DFT results

At the r²SCAN level, Ca3Sc2ZrAs6 (space group C2/m) shows a real part of the dielectric constant at a wavelength of 633 nm of 3.3 and an absorptive part ε2 of the complex permittivity for 633 nm light of 10.
At the r²SCAN level, Mg2Ni3P (space group No. 194) shows a real part of the dielectric constant at a wavelength of 633 nm of -2.1 and an absorptive part ε2 of the complex permittivity for 633 nm light of 14.
At the r²SCAN level, RhSi2YZn (space group No. 119) shows a real part of the dielectric constant at a wavelength of 633 nm of 4.0 and an absorptive part ε2 of the complex permittivity for 633 nm light of 17.
According to r²SCAN, Ir2MgSc (space group No. 225) has a real part of the dielectric constant at a wavelength of 633 nm of -7.6 and an absorptive part ε2 of the complex permittivity for 633 nm light of 15.
According to r²SCAN, Ta2W (space group No. 63) has a real part of the dielectric constant at a wavelength of 633 nm of -0.87 and an absorptive part ε2 of the complex permittivity for 633 nm light of 19.
At the r²SCAN level, LaP2RhRu (space group No. 119) shows a real part of the dielectric constant at a wavelength of 633 nm of 4.2 and an absorptive part ε2 of the complex permittivity for 633 nm light of 17.
According to r²SCAN, AuTa2Zn (space group No. 99) has a real part of the dielectric constant at a wavelength of 633 nm of -5.2 and an absorptive part ε2 of the complex permittivity for 633 nm light of 24.
According to r²SCAN, Ir5Nb2Rh (space group No. 55) has a real part of the dielectric constant at a wavelength of 633 nm of 20 and an absorptive part ε2 of the complex permittivity for 633 nm light of 46.
According to r²SCAN, Ca2HfP4Y (space group No. 10) has a real part of the dielectric constant at a wavelength of 633 nm of 4.0 and an absorptive part ε2 of the complex permittivity for 633 nm light of 9.3.
At the r²SCAN level, Sr5Pt2Au (space group I4/mcm) shows a real part of the dielectric constant at a wavelength of 633 nm of -5.1 and an absorptive part ε2 of the complex permittivity for 633 nm light of 12.
At the r²SCAN level, WCr3 (space group Fm-3m) shows a real part of the dielectric constant at a wavelength of 633 nm of 19 and an absorptive part ε2 of the complex permittivity for 633 nm light of 41.
At the r²SCAN level, BaAgIn3 (space group Cmcm) shows a real part of the dielectric constant at a wavelength of 633 nm of -4.5 and an absorptive part ε2 of the complex permittivity for 633 nm light of 14.
According to r²SCAN, Ba3Ga2Ge2 (space group No. 12) has a real part of the dielectric constant at a wavelength of 633 nm of 8.1 and an absorptive part ε2 of the complex permittivity for 633 nm light of 13.
At the r²SCAN level, AgLa2Rh2 (space group No. 71) shows a real part of the dielectric constant at a wavelength of 633 nm of 3.3 and an absorptive part ε2 of the complex permittivity for 633 nm light of 19.
According to r2SCAN+rVV10, Cs3Ag2PbBr9 (space group P-3m1) has a real part of the dielectric constant at a wavelength of 633 nm of 1.6 and an absorptive part ε2 of the complex permittivity for 633 nm light of 1.1.
According to r²SCAN, Ta3Mo13 (space group Amm2) has a real part of the dielectric constant at a wavelength of 633 nm of -0.62 and an absorptive part ε2 of the complex permittivity for 633 nm light of 30.
At the r²SCAN level, Al2Cu4ScTi (space group No. 123) shows a real part of the dielectric constant at a wavelength of 633 nm of -0.51 and an absorptive part ε2 of the complex permittivity for 633 nm light of 13.
According to r²SCAN, ZrMnFeP2 (space group I-4m2) has a real part of the dielectric constant at a wavelength of 633 nm of 5.7 and an absorptive part ε2 of the complex permittivity for 633 nm light of 14.
According to r²SCAN, AgZnGa6 (space group C2/m) has a real part of the dielectric constant at a wavelength of 633 nm of -32 and an absorptive part ε2 of the complex permittivity for 633 nm light of 32.
According to r²SCAN, Sc5In2Bi (space group I4/mcm) has a real part of the dielectric constant at a wavelength of 633 nm of -0.88 and an absorptive part ε2 of the complex permittivity for 633 nm light of 16.
At the r2SCAN+U level, Cl6NaV2 (space group No. 12) shows a real part of the dielectric constant at a wavelength of 633 nm of 3.6 and an absorptive part ε2 of the complex permittivity for 633 nm light of 0.00.
According to r²SCAN, B4ThV (space group No. 65) has a real part of the dielectric constant at a wavelength of 633 nm of 7.7 and an absorptive part ε2 of the complex permittivity for 633 nm light of 16.
At the r²SCAN level, Rh8Sb2Sn (space group No. 71) shows a real part of the dielectric constant at a wavelength of 633 nm of -12 and an absorptive part ε2 of the complex permittivity for 633 nm light of 33.
At the r²SCAN level, Ac2PtZn3 (space group Pmm2) shows a real part of the dielectric constant at a wavelength of 633 nm of -14 and an absorptive part ε2 of the complex permittivity for 633 nm light of 12.
According to r²SCAN, Ca3GaZn3 (space group No. 12) has a real part of the dielectric constant at a wavelength of 633 nm of -9.2 and an absorptive part ε2 of the complex permittivity for 633 nm light of 12.
According to r2SCAN+rVV10, Sn6TeSe5 (space group C2/m) has a real part of the dielectric constant at a wavelength of 633 nm of 12 and an absorptive part ε2 of the complex permittivity for 633 nm light of 44.
At the r²SCAN level, Ca2YScSe4 (space group P2/m) shows a real part of the dielectric constant at a wavelength of 633 nm of 0.13 and an absorptive part ε2 of the complex permittivity for 633 nm light of 2.1.
At the r²SCAN level, bct B4ErRh4 shows a real part of the dielectric constant at a wavelength of 633 nm of 3.8 and an absorptive part ε2 of the complex permittivity for 633 nm light of 21.
At the r²SCAN level, BMgRh (space group No. 180) shows a real part of the dielectric constant at a wavelength of 633 nm of 7.4 and an absorptive part ε2 of the complex permittivity for 633 nm light of 20.
According to r2SCAN+rVV10, OSb2Y2 (space group No. 12) has a real part of the dielectric constant at a wavelength of 633 nm of 8.5 and an absorptive part ε2 of the complex permittivity for 633 nm light of 9.6.
At the r²SCAN level, HoCo2Si2 (space group I4/mmm) shows a real part of the dielectric constant at a wavelength of 633 nm of -3.0 and an absorptive part ε2 of the complex permittivity for 633 nm light of 15.
At the r²SCAN level, BMgPdPt2 (space group No. 123) shows a real part of the dielectric constant at a wavelength of 633 nm of 2.2 and an absorptive part ε2 of the complex permittivity for 633 nm light of 27.